Computed values

Formula; Symmetry; Case; Theory; Remark; Defect formation energy E^f for a mid-gap Fermi level [eV]
AgAlHg₂S₄; I-42m, tetragonal; substitutional Li on the Hg site, at the chemical potential limit most favorable to the defect; r2SCAN with HSE06 band edges; further charges may be stable; 0.32
Sr2NF; Fd-3m; La on Sr's site, in the growth that favours it most; r2SCAN with HSE06 band edges; -; -0.50
AsInS₃; Cmc2₁, orthorhombic; substitutional Se on the As site, at the chemical potential limit most favorable to the defect; r2SCAN+rVV10 with HSE06 band edges; further charges may be stable; 0.85
CuSbSr; P6₃/mmc, hexagonal; substitutional Cr on the Cu site, at the chemical potential limit most favorable to the defect; r2SCAN+rVV10 with HSE06 band edges; -; 0.74
Bi6HfO8(PO4)2; C2; Cl on O's site, site 4c at 0.14 0.46 0.41, in the growth that favours it most; r2SCAN with HSE06 band edges; -; 2.18
CuS₇SiY₃; P6₃, hexagonal; Cu vacancy, at the chemical potential limit most favorable to the defect; r2SCAN with HSE06 band edges; further charges may be stable; -0.12
alpha-SnSe; Pnma; Se vacancy, in the growth that favours it most; r2SCAN+rVV10 with HSE06 band edges; further charges may be stable; 1.41
Cd₂S₃Zn; Imm2, orthorhombic; substitutional Li on the Cd site, at the chemical potential limit most favorable to the defect; r2SCAN with HSE06 band edges; -; 0.27
orthorhombic yttrium orthoaluminate; -; Y vacancy, at the chemical potential limit most favorable to the defect; r2SCAN with HSE06 band edges; -; -0.76
Al₇N₈Y; Cm, monoclinic; Y antisite on the Al site, 2a position (0.1, 0, 0.67), optimal growth conditions for forming this defect; r2SCAN with HSE06 band edges; -; 1.09
Ge₂HfO₆; C2/c, monoclinic; O interstitial, at the chemical potential limit most favorable to the defect; r2SCAN with HSE06 band edges; further charges may be stable; 2.80
β-strontium imide; -; substitutional Li on the Sr site, at the chemical potential limit most favorable to the defect; r2SCAN with HSE06 band edges; further charges may be stable; 0.95
cubic zirconium oxysulfide; -; substitutional Fe on the Zr site, at the chemical potential limit most favorable to the defect; r2SCAN with HSE06 band edges; -; 2.22
Mg₄Nb₂O₉; P-3c1, trigonal; Mg vacancy, 4d position, fractional coordinates 1/3, 2/3, 0.02, growth conditions that best promote this defect; r2SCAN with HSE06 band edges; -; 1.68
O₉Sr₄Ta₂; P6₃/m, hexagonal; substitutional Eu on the Sr site, 2b site (0, 0, 0), under growth conditions most favorable to the defect; r2SCAN with HSE06 band edges; -; -0.36
AlLa₃MgS₇; P6₃, hexagonal; substitutional Be on the Al site, at the chemical potential limit most favorable to the defect; r2SCAN with HSE06 band edges; -; 0.25